First-principles data

PET-MAD, on structures that it relaxed and DFT didn't predicts that the (011) surface of orthorhombic NiGe (Pnma) (remark: on (011), with the saddle 0.24 eV below the gas) has a barrier to splitting gaseous H2S by a learned potential, which relaxed the structures of 0.00 eV.